C₁₅H₁₆AgN₃O₃S (P1̄, #2) was studied in r²SCAN+rVV10, where its shear modulus equals 4.2 GPa, its Young's modulus equals 11.6 GPa, its Poisson ratio equals 0.37, its density equals 1.85 g/cm³, its hydrostatic bulk modulus equals 13.2 GPa and its universal anisotropy index equals 13.
Hf₂ZnN (P6₃/mmc, #194) was studied in DFT-r2SCAN, where its shear modulus equals 94.7 GPa, its Young's modulus equals 236 GPa, its Poisson ratio equals 0.24, its density equals 11.7 g/cm³, its hydrostatic bulk modulus equals 154 GPa and its universal anisotropy index equals 0.10.
Within DFT-r2SCAN, LaCo₂B₂ (I4/mmm, #139) is found to have a shear modulus of 87.4 GPa, a Young's modulus of 218 GPa, a Poisson ratio of 0.25, a density of 7.01 g/cm³, a hydrostatic bulk modulus of 141 GPa and a universal anisotropy index of 0.48.
Sc₃Au₂Al (P4/mmm, #123) was studied in DFT-r2SCAN, where its shear modulus equals 39.5 GPa, its Young's modulus equals 105 GPa, its Poisson ratio equals 0.33, its density equals 7.93 g/cm³, its hydrostatic bulk modulus equals 101 GPa and its universal anisotropy index equals 1.1.
Within DFT-r2SCAN, Cs2H2SiP4O14 (P-1) is found to have a shear modulus of 11.8 GPa, a Young's modulus of 30.5 GPa, a Poisson ratio of 0.29, a density of 3.18 g/cm³, a hydrostatic bulk modulus of 21.3 GPa and a universal anisotropy index of 2.4.
Zr₃Ni₆Ga₂ (Im3̄m, #229) was studied in DFT-r2SCAN, where its shear modulus equals 77.1 GPa, its Young's modulus equals 200 GPa, its Poisson ratio equals 0.29, its density equals 8.19 g/cm³, its hydrostatic bulk modulus equals 162 GPa and its universal anisotropy index equals 0.39.
Within DFT-r2SCAN, La₂ZnAl (Pmm2, #25) is found to have a shear modulus of 22.1 GPa, a Young's modulus of 56.4 GPa, a Poisson ratio of 0.28, a density of 5.88 g/cm³, a hydrostatic bulk modulus of 41.4 GPa and a universal anisotropy index of 1.9.
Within DFT-PBEsol, TbPd5Ge (P4/mmm) is found to have a shear modulus of 62 GPa and a Young's modulus of 164 GPa.
Within DFT-r2SCAN, Y₃CuZn (Cmcm, #63) is found to have a shear modulus of 33.8 GPa, a Young's modulus of 85.4 GPa, a Poisson ratio of 0.26, a density of 5.45 g/cm³, a hydrostatic bulk modulus of 59.7 GPa and a universal anisotropy index of 0.11.
BiMgTi(PO₄)₃ (R3c, #161) was studied in DFT-r2SCAN, where its shear modulus equals 60.6 GPa, its Young's modulus equals 153 GPa, its Poisson ratio equals 0.26, its density equals 4.22 g/cm³, its hydrostatic bulk modulus equals 101 GPa and its universal anisotropy index equals 0.32.
Within DFT-r2SCAN, NiAlON (P4/nmm) is found to have a shear modulus of 65.6 GPa, a Young's modulus of 176 GPa, a Poisson ratio of 0.34, a density of 4.72 g/cm³, a hydrostatic bulk modulus of 165 GPa and a universal anisotropy index of 2.5.
Within DFT-r2SCAN, Fe₃Pd₈ (C2/m, #12) is found to have a shear modulus of 60 GPa and a Young's modulus of 163 GPa.